We ran r2SCAN on Li2Cu2NpSe4 (C2/m, No. 12) and found that its energy above hull is 13 meV/atom, its cohesive energy is 3.91 eV/atom, its density is 6.11 g/cm³ and its formation energy with spin-orbit coupling is -1.073 eV/atom. We ran r²SCAN+rVV10 on GeSiCl (P-3m1, No. 164) and found that its energy above hull is 69 meV/atom, its cohesive energy is 3.95 eV/atom and its density is 3.12 g/cm³. We ran r2SCAN on Na3Ca2RhO6 (C2/m, No. 12) and found that its energy above hull is 16 meV/atom, its cohesive energy is 4.48 eV/atom and its density is 3.86 g/cm³. We ran r2SCAN on Y2OS2 (P21/c) and found that its energy above hull is 11 meV/atom, its cohesive energy is 6.35 eV/atom and its density is 4.43 g/cm³. We ran r²SCAN+rVV10 on K3InI4 (Cmmm, No. 65) and found that its energy above hull is 21 meV/atom, its cohesive energy is 2.78 eV/atom, its density is 3.60 g/cm³ and its formation energy with spin-orbit coupling is -1.364 eV/atom. We ran r²SCAN+U on Ba2CeUO6 (C2/m) and found that its energy above hull is 0.0 meV/atom and its density is 7.14 g/cm³. When C12H7Cl4NO2S (P-1) is calculated with r²SCAN+rVV10, the energy above hull is 282 meV/atom, the cohesive energy is 4.90 eV/atom and the density is 1.76 g/cm³. We ran r2SCAN on GdTbCu2O2Te2 (P4mm) (remark: 4f levels left out) and found that its energy above hull is 37 meV/atom, its density is 8.06 g/cm³ and its net moment without the 4f moments of Tb is 0.00 μB per formula unit. We ran r²SCAN+rVV10 on Cs2CoSe2 (Ibam, No. 72) and found that its energy above hull is 0.0 meV/atom, its cohesive energy is 3.41 eV/atom and its density is 4.68 g/cm³. When KCe2I6 (P-31m, No. 162) is calculated with r²SCAN+U, the energy above hull is 18 meV/atom and the density is 3.99 g/cm³. When NiCoF4 (Cmmm, No. 65) is calculated with r²SCAN+U, the energy above hull is 1 meV/atom and the density is 4.69 g/cm³. We ran r²SCAN+rVV10 on CsLuZnSe3 (Cmcm, No. 63) and found that its energy above hull is 0.0 meV/atom, its cohesive energy is 4.15 eV/atom and its density is 5.88 g/cm³. We ran r²SCAN+rVV10 on C12H19CuN5O2S (P-1, No. 2) and found that its energy above hull is 261 meV/atom, its cohesive energy is 4.44 eV/atom and its density is 1.67 g/cm³. We ran r²SCAN+rVV10 on Cs2U2SnTe6 (C2/m, No. 12) and found that its energy above hull is 20 meV/atom, its cohesive energy is 3.92 eV/atom and its density is 5.73 g/cm³. We ran r²SCAN+rVV10 on CaCeAg2Cl8 (P2/m, No. 10) and found that its energy above hull is 40 meV/atom, its cohesive energy is 3.80 eV/atom and its density is 3.56 g/cm³. We ran r²SCAN+rVV10 on NaBaSb (P-62m, No. 189) and found that its energy above hull is 0.0 meV/atom, its cohesive energy is 3.12 eV/atom, its density is 4.47 g/cm³ and its formation energy with spin-orbit coupling is -1.069 eV/atom.